First-principles data

According to r²SCAN, Sc3Pd3Al2 (space group P63/mcm) has a heat of formation of -0.9 eV atom⁻¹.

According to r²SCAN, tetragonal Ca4LaZn5 (space group P4/mmm) has an interband part of Im ε(ω) at a photon energy of 0.5 eV of 89, an interband part of Im ε(ω) at a photon energy of 0.75 eV of 43, an interband part of Im ε(ω) at a photon energy of 1 eV of 21, an interband part of Im ε(ω) at a photon energy of 1.25 eV of 15, an interband part of Im ε(ω) at a photon energy of 1.5 eV of 13 and an interband part of Im ε(ω) at a photon energy of 2 eV of 11.

According to r2SCAN with spin–orbit coupling, orthorhombic HfZr2N4 (space group Cmcm) (remark: The undoped crystal's own electrons and holes change the coefficient by 10 μV/K or more up to 10¹⁸ per cm³ at 300 K, up to 10¹⁹ at 600 K and up to 10²⁰ at 900 K, and the second set's often at heavier doping and lower temperature too. Those values, of which some even have their sign reversed, hang on the gap, and on giving electrons and holes the same relaxation time. r2SCAN usually makes a gap too narrow. HSE06 gives these bands a gap of 0.71 eV) has an undoped thermopower at 300 K with ∇T along c of 182 μV K⁻¹, an undoped thermopower at 600 K with ∇T along c of 156 μV K⁻¹ and an undoped thermopower at 900 K with ∇T along c of 147 μV K⁻¹.

According to HSEsol, tetragonal silver tantalate has a theoretical band gap of 3.1 eV.

According to r2SCAN+U, Cs2CuNi3F12 (space group R-3m) has a Vzz at the Cu nucleus of -0.33 ×10²¹ V/m², a ηQ(Cu) of 0.00, a size of the Cu NMR quadrupolar coupling CQ of 1.78 MHz, a highest-frequency Cu NQR line of 0.889 MHz and a Vzz at the Ni nucleus of -2.06 ×10²¹ V/m².

At the r2SCAN+SOC level, TiPd2In (space group P4/mmm) shows a volume per atom of 17 A^3/atom.

At the GGA-PBEsol level, orthorhombic Hf2AlSi2(100) (space group Immm) (7.7 Å film) shows a γ_surf of 2.0 J m-2.

According to r2SCAN+U, SrLa3Mn3CrO12 (space group R3) has a vibrational Helmholtz energy A_vib at 50 K of 59 meV per atom, a vibrational Helmholtz energy A_vib at 100 K of 57 meV per atom, a vibrational Helmholtz energy A_vib at 200 K of 47 meV per atom, a vibrational Helmholtz energy A_vib at 298 K of 29 meV per atom, a vibrational Helmholtz energy A_vib at 600 K of -63 meV per atom and a vibrational Helmholtz energy A_vib at 1000 K of -243 meV per atom.

According to r2SCAN+rVV10 shifted to the HSE06 gap, triclinic C14H17NO3 (space group P-1) has a principal refractive index at 589 nm (axis inclined 31° to c) of 1.54, a refractive index at 589 nm in a direction 30° from the b axis of 1.87 and a refractive index n at 36° from [100] (λ = 589 nm) of 2.15.

According to GGA-PBEsol, rhombohedral AuAlSe2 (space group R-3m) (on the lattice of AuAlS2) has a theoretical band gap of 0.7 eV.

According to r²SCAN, the neutral V_Sc defect in orthorhombic scandium(III) selenide (space group Fddd) (site 16g at 0.12 0.12 0.04, Sc-rich) has an E_f (unrelaxed) of 7.95 eV.

At the r²SCAN level, tetragonal CaAgCuCl4 (space group P4_2/mnm) shows a D_calc of 3.51 g cm⁻³, an energy above the convex hull of competing phases of 37 meV per atom and a cohesive energy of 3.50 eV atom⁻¹.

At the r²SCAN level, Na3MoH8 (space group I-42m) shows an average partial charge on sodium by Bader partitioning of 0.86 e, an average partial charge on molybdenum by Bader partitioning of 1.40 e and an average partial charge on hydrogen by Bader partitioning of -0.50 e.

According to HSE, tetragonal ordered Hg0.75Zn0.25Se(100) (space group I-42m) (12.0 Å film) has a theoretical Eg (direct) of 1.373 eV.

According to r2SCAN+U, monoclinic MgCoO2 (space group P2_1/m) has a heat of formation of -2.1 eV atom⁻¹.

According to r²SCAN, monoclinic Y4CuIn (space group C2/c) has an In 5p electron count per atom (filled states) of 2.6 and a barycentre of the filled part of the In 5p band referenced to the Fermi energy of -1.66 eV.

According to HSE, the V_Ca defect in monoclinic ordered Sr0.25Ca0.75HfO3 (space group Pm) (site 1b at 0.5 0.5 0.41) has a charge-state transition level (2+/2-) referenced to the VBM of 1.23 eV and a charge-state transition level (2+/2-) under the CBM of 4.84 eV.

According to r²SCAN, orthorhombic zinc titanium nitride (space group Pna2_1) (at 300 K) has a frequency below which phonons contribute 50% of κL of 62 cm⁻¹ and a frequency below which phonons contribute 90% of κL of 117 cm⁻¹.

According to r²SCAN, the (112) surface of D022 VNi3 (space group I4/mmm) (ending in VNi3 over VNi3) has a γ_surf of 2.5 J m-2.

According to OFR2, monoclinic lanthanum(III) selenide(100) (space group P2_1/m) (8.2 Å film) has an E_vac − E_CBM of 3.7 eV.

According to r²SCAN, rhombohedral Mg4PdAgAu2 (space group R-3m) has a dip position in the reflection spectrum of 580 nm and a R_min at the reflectivity dip of 71 %.

At the PET-OMat-S (machine-learned potential) level, the Ni_Pt defect (next to 12 Pt) in cubic Pt7Sn (space group Fm-3m) (1 in 28) shows an energy of substitution of 0.0 eV.

According to r²SCAN, orthorhombic CsNbTeO6(100) (space group Imma) (remark: may be polar) has a γ_surf of 1.1 J m-2.

According to r²SCAN, orthorhombic CeAc3N4 (space group Pmn2_1) has a net spin moment of 0.0 μB per atom.